Computed values

## ZrNiRhSi2 (zirconium nickel rhodium silicide) (space group I-4m2)
r2SCAN meta-GGA results
net magnetic moment: 0.00 μB/atom